compound  symmetry  system  functional  formation energy with Fermi level in mid gap [eV]
MgGa2GeN4  I-42m  Ga vacancy, in the growth that favours it most  r2SCAN with HSE06 band edges  7.55